Simulation summary

B3 beryllium telluride; DD-RSH-CAM with spin-orbit coupling; calculated smallest vertical gap relative to the band gap Eg, both from DD-RSH-CAM: 1.78 eV
tetragonal CsAl(CN₂)₂ (I4/mcm); DD-RSH-CAM with spin-orbit coupling; calculated smallest vertical gap relative to the band gap Eg, both from DD-RSH-CAM: 0.14 eV
orthorhombic In₂Al₂Si₃O₁₀ (Fdd2); DD-RSH-CAM with spin-orbit coupling; calculated smallest vertical gap relative to the band gap Eg, both from DD-RSH-CAM: 0.12 eV
monoclinic LaIBr₂ (P2₁/m); DD-RSH-CAM with spin-orbit coupling; calculated smallest vertical gap relative to the band gap Eg, both from DD-RSH-CAM: 0.00 eV